{"compound": "HgCd5SSe5", "space_group": "R3, #146", "method": "DFT-PBEsol", "unit cell volume (hexagonal axes) [Å³]": 994.8, "number of atoms in the cell": 36}
{"compound": "Mg2V2O7 (magnesium pyrovanadate)", "space_group": "C2/m, #12", "method": "hybrid DFT (HSE06)", "volume of the conventional unit cell (22 atoms) [Å³]": 264.6}
{"compound": "aluminum gallium tin sulfide (AlGa3Sn4S4)", "space_group": "Pm, #6", "method": "r2SCAN+rVV10", "remark": "doubtful: the cell's symmetry or starting geometry may have kept it from a lower structure", "unit cell volume [Å³]": 288.8, "number of formula units Z": 1, "volume per atom [Å³]": 24.07}
{"compound": "intermetallic Hf2MoPd", "space_group": "P4/mmm, #123", "method": "MACE-MPA-0 (machine-learned potential)", "unit cell volume (Z = 1) [Å³]": 72.89}